First-principles data

Compound  Symmetry  Theory  Result
Ru2LuSi2  I4/mmm  DFT-LDA  volume of the conventional unit cell 155.7 Å³; number of formula units Z 2
PtCu  Pm-3m  DFT (PBEsol)  volume of the conventional unit cell (2 atoms) 26.35 Å³
La2KAsSe2  P-3m1  r2SCAN+rVV10  volume of the conventional unit cell (6 atoms) 186.1 Å³; volume per atom 31.02 Å³
BiScLi2S4  C2/m  DFT (PBE)  volume of the conventional unit cell (16 atoms) 321.2 Å³; volume per atom 20.08 Å³
Hg4Zn2SSe5  P3m1  DFT (r2SCAN)  volume of the conventional unit cell 320.6 Å³; number of formula units Z 1; volume per atom 26.72 Å³
CdMoPoO6  P-421m  r2SCAN+rVV10  volume of the conventional unit cell (Z = 2) 250.7 Å³; volume per atom 13.93 Å³
HfCrGa2  Pnma  DFT (r2SCAN)  volume of the conventional unit cell (Z = 12) 786.2 Å³; volume per atom 16.38 Å³
IrTiGaO5  Cc  r2SCAN+U  volume of the conventional unit cell (32 atoms) 337.3 Å³